[r2SCAN+rVV10] K2LiPuBr6 (P21/c): distance to the next valence band of its spin = 0.00 eV, distance to the valence top of the other spin = 1.83 eV
[r²SCAN] BaPdF4 (I4/mcm), (112)-oriented surface, outermost layer F, subsurface 2 F: surface energy = 0.67 J/m²
[r²SCAN] HoNiPb5 (Pmma): density = 10.89 g/cm³, energy above competing phases = 165 meV/atom, states at Fermi level = 0.46 per eV per atom
[r2SCAN+rVV10 with HSE06 band edges] Sr2CaP2 (Ibam), interstitial H: transition level above valence band (+1/-1) = 0.86 eV, transition level below conduction band (+1/-1) = 1.10 eV
[MACE-MPA-0 (machine-learned potential)] KLiAl2Si2 (P4mm) (remark: without LO-TO splitting): highest zone-center phonon = 303 cm⁻¹
[r2SCAN+rVV10] OsCl4 (Cmmm): vibrational free energy (50 K) = 37 meV/atom, vibrational free energy (100 K) = 33 meV/atom, vibrational free energy (200 K) = 15 meV/atom, vibrational free energy (298 K) = -14 meV/atom, vibrational free energy (600 K) = -142 meV/atom, vibrational free energy (1000 K) = -370 meV/atom
[HSE06] HgCdTe2 (Pmn21), interstitial Cd (remark: further charges may be stable): transition level above valence band (+2/+1) = 0.56 eV, transition level below conduction band (+2/+1) = 0.16 eV
[r2SCAN+rVV10] CaAu2GeSe4 (I222): mean Bader basin volume (Ca) = 15.5 Å³, mean Bader basin volume (Au) = 27.4 Å³, mean Bader basin volume (Ge) = 15.2 Å³, mean Bader basin volume (Se) = 30.1 Å³
[r²SCAN] La2Ir3GaGe4 (P-4m2), 193Ir Mössbauer spectrum: mean isomer shift against Ir metal = 0.22 mm/s
[r²SCAN] Mn3N (Amm2): nearest neighbours (Mn–N) = 2.01 Å, nearest neighbours (Mn–Mn) = 2.50 Å
[GGA-PBEsol] FeCo3Ge (Cmcm), at 2 GPa: density of states within about 0.2 eV of the Fermi level = 0.705 states/eV per atom, spin polarisation near the Fermi level = -32.59 %, largest spin moment on one atom = 2.679 μB
[HSE06] PtSiS (Pca21): electronic permittivity = 12.9, refractive index = 3.58, birefringence = 0.010, reflectance below the gap = 0.318, electronic polarisability = 9.34 Å³ per formula unit
[r2SCAN+SOC] Sc3SnB (Pm-3m), holes (remark: The undoped crystal's own electrons and holes change the coefficient by 10 μV/K or more up to 10²¹ per cm³ at 300 K, up to 10²¹ at 600 K and up to 10²¹ at 900 K, and the second set's often at heavier doping and lower temperature too. Those values hang on the overlap, and on giving electrons and holes the same relaxation time. r2SCAN can close a real gap. HSE06 gives these bands no gap): Seebeck coefficient at 300 K (doping 1e+18 per cm³) = 36 μV/K, Seebeck coefficient at 300 K (doping 1e+19 per cm³) = 37 μV/K, Seebeck coefficient at 300 K (doping 1e+20 per cm³) = 37 μV/K, Seebeck coefficient at 300 K (doping 1e+21 per cm³) = 25 μV/K
[r2SCAN+rVV10] Ge2Bi2STe4 (R3m): hole mass (harmonic mean over directions) = 0.800 m_e
[r²SCAN] YCu8In3 (R3m): resistivity at 300 K (a) = 14 μΩ cm, resistivity at 300 K (c) = 18 μΩ cm
[Boltzmann equation in PET-OMat, on a structure that the potential relaxed and DFT didn't] MnPdPt2O6 (Cmmm), temperature: 300: mean width of the phonons, as a share of their frequency, at 300 K by the Boltzmann equation in a learned potential = 0.66 %, share of the lattice thermal conductivity that is tunnelling between modes at 300 K by the Boltzmann equation in a learned potential = 0.49 %, share of the heat-carrying phonons' scattering that is by four-phonon collisions at 300 K by the Boltzmann equation in a learned potential = 5.0 %, free path beyond which half of the heat is carried at 300 K by the Boltzmann equation in a learned potential = 116.3 nm